First-principles data

[EAM (force field)] CuAl8 (I4/mmm): unit cell volume = 268.4 Å³, number of atoms in the cell = 18
[PET-OMat-S (machine-learned potential)] Sc3PdNi2 (#123): unit cell volume = 99.83 Å³, number of formula units Z = 1, volume per atom = 16.64 Å³
[GGA-PBE] Hf3N4 (Fd-3m): unit cell volume (Z = 8) = 750.2 Å³, volume per atom = 13.40 Å³
[r²SCAN] YRuCuGe2 (#119): unit cell volume (10 atoms) = 171.2 Å³
[r²SCAN+rVV10] Ba3O2 (#109): unit cell volume (20 atoms) = 728.2 Å³, volume per atom = 36.41 Å³
[GGA-PBE] NiCoSi4 (#166): unit cell volume (hexagonal axes) = 233.8 Å³, number of formula units Z = 3
[PBE+U] Ag2CoP2O7 (C2/c): unit cell volume = 701.3 Å³, number of atoms in the cell = 48, volume per atom = 14.61 Å³
[BLYP] Heusler Ni2TiGa (Fm-3m): unit cell volume (16 atoms) = 213.6 Å³, volume per atom = 13.35 Å³
[PBE+D3(BJ)] TaTiS2Se2 (#12): unit cell volume = 236.1 Å³, number of atoms in the cell = 12
[r²SCAN] ZrB3 (P-6m2): unit cell volume (80 atoms) = 765.6 Å³
[r²SCAN] Ni2Ag2In5Bi (P3m1): unit cell volume = 211.6 Å³, number of atoms in the cell = 10
[r²SCAN] Ba2InTaO6 (Fm-3m): unit cell volume = 572.8 Å³, number of formula units Z = 4, volume per atom = 14.32 Å³